Computed values

CuNi<sub>2</sub>Ru in P-6m2, (11-20) slab, 6.4 Å thick layer / r²SCAN (remark: doubtful: it includes the strain energy of another functional's geometry) / surface energy: 2.5 J/m²
CrAs2Se6 in R3, +1.6% biaxial strain in the (0001) plane / PBEsol+DMFT / largest lasting moment of a d shell in the paramagnet: 2.800 μB / largest instantaneous moment of a d shell: 3.133 μB
barium samarium niobate in Fm-3m, (100) slab, top layer O, then 2 Ba, from the bulk band edges / r²SCAN (remark: 4f levels left out) / surface electron affinity: 0.9 eV
InPb<sub>3</sub>Y<sub>2</sub> in Cmmm / r²SCAN / unscreened plasma energy of free electrons: 4.78 eV / least unscreened plasma energy over polarisations: 4.60 eV / lowest plasmon: 13.06 eV / plasmonic quality −ε1/ε2 at 633 nm: 0.36 / sunlight absorbed by an opaque piece: 33 % / daylight through a 10 nm film: 22 %
Hf<sub>2</sub>Ni in I4/mcm / r²SCAN / theoretical band gap: 0.0 eV [experiment: band gap = 0 eV (C16, a metal, no gap)]
LaOSe<sub>2</sub>Te in P4/nmm / r²SCAN (remark: metallic, and in good metals electrons carry most of the heat) / bulk over shear modulus: 2.19 / longitudinal sound speed: 4.11 km/s / transverse sound speed: 2.19 km/s / mean sound speed: 2.45 km/s / Debye temperature: 253 K / minimum lattice thermal conductivity: 0.57 W/(m K)
La6NiRu2Cl3 in C2/m / r²SCAN+rVV10 / wavelength (dip in reflectance): 490 nm / reflectance (dip in reflectance): 36 %
AgGeSnTe<sub>3</sub> in P2<sub>1</sub>/m / r²SCAN+rVV10 / states at the Fermi level: 0.30 per eV per atom
Ir (111)/single-layer MoSSe (S side down) / r²SCAN+rVV10 with HSE06 band edges (remark: this method failed a lab check: a barrier's change between two contacts, against spectra) / electron barrier: 0.726 eV / hole barrier: 1.22 eV
NpO<sub>4</sub>Rb<sub>3</sub> in P2/c / r²SCAN / nearest neighbours (Np–O): 2.05 Å / nearest neighbours (Rb–O): 2.71 Å
rhombohedral trilead bis(orthophosphate) / r²SCAN+rVV10 shifted to the HSE06 gap / refractive index at 589 nm (across c): 2.12 / refractive index at 589 nm (along c): 2.09 [experiment: Pb3(PO4)2 (C2/c): refractive index = 1.9364 (single crystal, at 589 nm, along c); Pb3(PO4)2 (hexagonal): refractive index = 1.97 (at 589 nm, in the basal plane)]
BaLa<sub>2</sub>Si<sub>6</sub> in P6/mmm / r²SCAN / states at the Fermi level per eV per atom of its element (Ba 5d): 0.44 / states at the Fermi level per eV per atom of its element (La 5d): 0.58 / states at the Fermi level per eV per atom of its element (La 4f): 0.22 / states at the Fermi level per eV per atom of its element (Si 3p): 0.35
CaY2HfSe6 in C2 / r²SCAN / volume: 29 Å³ per atom
Ca3RhPd in Fmmm / r²SCAN / reflectance (450 nm): 47 % / reflectance (550 nm): 47 % / reflectance (633 nm): 46 % / reflectance (650 nm): 46 %
Cs2EuF5 in C2/m / r²SCAN / theoretical band gap: 0.9 eV
C<sub>6</sub>H<sub>3</sub>CsN<sub>2</sub>O<sub>6</sub> in P-1 / r²SCAN + SOC (remark: The holes are so heavy that they may hop rather than move in bands, which the calculation assumes) / undoped Seebeck coefficient (best conducting, 900 K): -764 μV/K / undoped Seebeck coefficient (second, 900 K): 731 μV/K / undoped Seebeck coefficient (third, 900 K): -135 μV/K
BCa<sub>2</sub>HN<sub>2</sub> in Pnma, 600 K / r²SCAN / frequency below which heat is carried (50%): 81 cm-1 / frequency below which heat is carried (90%): 212 cm-1
Al<sub>2</sub>Mn<sub>3</sub>Si<sub>4</sub> in I4/mmm / r²SCAN+rVV10 / volume: 12 Å³ per atom
Ge<sub>3</sub>SrTi in P6<sub>3</sub>/mmc / r²SCAN / site moments (Ti): 0.07 μB
CNS<sub>2</sub>Sc<sub>4</sub> in P2/m / r²SCAN / mean Bader basin volume (Sc): 9.7 Å³ / mean Bader basin volume (C): 17.6 Å³ / mean Bader basin volume (N): 15.9 Å³ / mean Bader basin volume (S): 22.8 Å³
C<sub>9</sub>H<sub>9</sub>ClCuN<sub>5</sub> in P-1 / r²SCAN+rVV10 / theoretical band gap: 2.6 eV
CoGa<sub>5</sub>Tm in P4/mmm / r²SCAN (remark: metallic, and in good metals electrons carry most of the heat) / bulk over shear modulus: 1.63 / longitudinal sound speed: 4.69 km/s / transverse sound speed: 2.73 km/s / mean sound speed: 3.03 km/s / Debye temperature: 354 K / minimum lattice thermal conductivity: 0.87 W/(m K)
CaIrO<sub>6</sub>Si in P-31c / r²SCAN / bulk modulus: 131 GPa
Pd<sub>5</sub>VZn in P4/mmm / r²SCAN (remark: metallic, and in good metals electrons carry most of the heat) / bulk over shear modulus: 2.42 / longitudinal sound speed: 4.83 km/s / transverse sound speed: 2.49 km/s / mean sound speed: 2.79 km/s / Debye temperature: 335 K / minimum lattice thermal conductivity: 0.89 W/(m K)